Computed values

Within DFT (r2SCAN), Sr3Ga4 in Cmcm, no. 63 is found to have an abs. cross section per particle volume (small sphere in water, 400–700 nm) of 22 μm²/μm³ and an abs. cross section per particle volume (small sphere in water, 700–1350 nm) of 5.1 μm²/μm³.